silicon-III, +3.6% uniaxial deformation along [001], cell otherwise fixed by r2SCAN => mean distance to the nearest neighbour 2.329 Å, shortest distance from Si to its first shell of neighbours 2.329 Å, longest distance from Si to its first shell of neighbours 2.446 Å
NaHg2GaS4 in Fmm2, no. 42 by HSE06 => calculated band gap 1.8 eV
Zn2SeTe in P4/mmm, no. 123 by vdW-DF2 => elastic constant C13 34.74 GPa, elastic constant C33 89.49 GPa, elastic constant C44 23.19 GPa, Poisson's ratio (Hill average) 0.298, longitudinal speed of sound in a polycrystal 3.793 km/s, transverse speed of sound in a polycrystal 2.036 km/s
Sc2FeGe2 in C2/m by r2SCAN => bulk modulus 102 GPa